First-principles data

Mg0.75Mn0.25Se (P63mc), random substitutional alloy
functional: r2SCAN+rVV10
average Mg–Se bond length: 2.57 Å
average Mn–Se bond length: 2.54 Å

Bi5As4Te (Immm), pressurized to 3 GPa
functional: mBEEF
calculated band gap E_g: 0.0 eV

IrSbTe (P213), iodine at the tellurium position (I_Te)
functional: HSE06
remark: further charges may be stable
charge-state transition level (+/0) referenced to the VBM: 1.23 eV
charge-state transition level (+/0) under the CBM: 0.03 eV

Zr2GeSi (P21/m)
functional: r²SCAN
450 nm reflectance: 44 %
550 nm reflectance: 46 %
633 nm reflectance: 52 %
650 nm reflectance: 53 %

Cu5SnSi (P4/mmm)
functional: TM
remark: doubtful: it includes the strain energy of another functional's geometry
formation enthalpy: 0.0 eV/atom

Y2Co (C2/m)
functional: r²SCAN
formation enthalpy: -0.1 eV/atom

Tl3CeNp2S6 (C2/m)
functional: r2SCAN+rVV10
atomization energy per atom: 4.86 eV/atom
calculated density: 7.16 g/cm3
energy of formation including the spin-orbit interaction: -1.485 eV/atom

Sr2Hf7O16 (R-3)
functional: r²SCAN
Pugh's ductility index (B/G): 2.01
longitudinal sound velocity v_L: 6.07 km/s
v_t: 3.32 km/s
average acoustic velocity: 3.70 km/s
θ_D: 474 K
minimum lattice thermal conductivity κ_min: 1.3 W/m-K

NdScO3 (Pnma)
functional: SCAN
incompressibility: 176 GPa

Zr2N2O (I4/mmm)
functional: r²SCAN
remark: doubtful: two programs disagree under PBEsol
directionally averaged linear coefficient of thermal expansion (CTE) at room temperature: 0.738 10⁻⁶/K

Cs2Gd2Se3S (P3m1)
functional: r2SCAN+rVV10
Curie–Weiss θ: -11 K

YBi2O4Br (P4/mmm), at 600 kelvin
functional: r²SCAN
phonon frequency at which cumulative κ_lat reaches 50% of the total: 60 cm^-1
phonon frequency at which cumulative κ_lat reaches 90% of the total: 312 cm^-1

Al2Te5 (I4/m)
functional: PBEsol
remark: without LO-TO splitting
ω_max(Γ): 335 cm^-1

C11H14N2O2 (C2/c)
functional: r2SCAN+rVV10
electron occupation of the 2p subshell per nitrogen atom: 3.5
occupied N 2p band center relative to the valence band maximum: -2.77 eV

C18H14ClNO2 (P21)
functional: r2SCAN+rVV10 shifted to the HSE06 gap
refractive index n (λ → ∞): 1.81
ε_inf: 3.28
refractive index at 589 nm: 1.88
long-wavelength refractive-index anisotropy: 0.158
Δn(589 nm): 0.190
Abbe coefficient: 15

Ti6TaBi (Amm2)
functional: r²SCAN
max. atomic-sphere spin moment m_s: 0.96 μ_B
relative energy of the lowest-lying non-altermagnetic spin structure (lowest altermagnet taken as zero): -11 meV per magnetic atom